| Formula | Symmetry | Theory | Remark | Result |
|---|---|---|---|---|
| HfFe4P12 | #204 | r2SCAN | - | formation energy -0.43 eV/atom |
| C15 HfNi2 | Fd-3m | PET-OMAD-S (machine-learned potential) | without LO-TO splitting | highest zone-center phonon 349 cm-1 |